Task: estimate the r²SCAN result for Pt3Yb5 in No. 193.
Answer: elastic constant C11 129 GPa, elastic constant C12 55.9 GPa, elastic constant C13 41.9 GPa, elastic constant C33 89.2 GPa and elastic constant C44 27.6 GPa

Q: What does r²SCAN give for Ti2FeGa in P4/mmm?
A: The mean Ti Bader volume is 10.9 Å3, the mean Fe Bader volume is 17.1 Å3 and the mean Ga Bader volume is 19.6 Å3.

Q: What does r²SCAN give for Ni2PrSb2 in No. 139?
A: The mean Bader effective charge Q_B of Pr is 1.53 e, the mean Bader effective charge Q_B of Ni is -0.31 e and the mean Bader effective charge Q_B of Sb is -0.45 e.

Task: estimate the r²SCAN result for AmBaKO4 in No. 107.
Answer: V/N 18 Å3/atom

Q: What does r²SCAN shifted to the HSE06 gap give for AlSiAs3 in Pnma?
A: The calculated absorption edge offset above E_g is 1.14 eV, the threshold energy for direct absorption of 10 per micrometer is 2.40 eV, the 589 nm absorption coefficient due to k-conserving transitions is 7.1 per μm and the ideal solar cell efficiency η (thickness L = 0.5 μm, direct absorption) is 4.5 %.

Task: estimate the HSE06 result for Mn2Ge(10-10) surface in No. 194 (10.7 Å thin film) (remark: doubtful).
Answer: workfunction 4.2 eV

Task: estimate the r²SCAN result for MoMnFe4 in F-43m.
Answer: net magnetization 2.0 μ_B/atom

Q: What does PET-OMAD-S (machine-learned potential) give for a neutral Zn-on-Ti antisite (next to 3 N) in ZnTi3CN in No. 164 (48-site supercell, all Δμ = 0 relative to the elemental phases)?
A: The formation energy is 2.4 eV.

Q: What does r²SCAN give for C49-TiSi2(131)/Si(111):W_Ti, interface site (0.65×10¹⁴ atoms/cm²) (remark: an idealized interface; this method failed its lab check)?
A: The impurity segregation energy at the interface with respect to the C49-TiSi2 bulk is -1.22 eV and the Δφ_Bn, doped minus clean interface is -0.02 eV.

Task: estimate the r²SCAN with spin–orbit coupling result for electrons in spinel magnesium scandium sulfide.
Answer: largest ratio of power factor to scattering time at room temperature with a thermopower of at least 100 μV/K in magnitude 9.1 ×10¹⁰ W/(m K² s)

Q: What does r²SCAN give for Ga3IrLa3Si2 in No. 189?
A: The reflectance at 450 nm is 54 %, the reflectance at 550 nm is 54 %, the reflectance at 633 nm is 51 % and the reflectance at 650 nm is 51 %.

Task: estimate the HSE06 result for H in an interstitial position complexed with W at the Hf position in ordered Hf0.5Zr0.5O2 in No. 7 (alloy with ordered site occupancy) (remark: some electrons of W_Hf–H_i(-5) may be the host's own; W_Hf–H_i(-5) may not be converged; the host may rearrange around W_Hf–H_i(-5); some electrons of W_Hf(-6) may be the host's own; W_Hf(-6) may not be converged; the host may rearrange around W_Hf(-6)).
Answer: binding energy (E_F at the CBM, > 0 is attractive) 0.17 eV